When Ni5Ca [P6/mmm] is calculated with CHGNet 0.3.0 (machine-learned potential), the unit-cell volume (Z = 1) is 81.67 Å³.